Calculated properties

## Li3Mn2NpS6 (C2/m, #12)
DFT-r2SCAN results
unit cell volume (Z = 2): 433.9 Å³
volume per atom: 18.08 Å³

## Cs2NaGdCl6 (Fm-3m)
r2SCAN+rVV10 results
unit cell volume (40 atoms): 1223 Å³
volume per atom: 30.57 Å³

## MnCo3Pt4 (Pmma, #51)
DFT-r2SCAN results
unit cell volume (16 atoms): 218.9 Å³

## 1:2 ordered perovskite Ba3MgNb2O9
SevenNet-l3i5 (machine-learned potential) results
unit cell volume (Z = 1): 214.1 Å³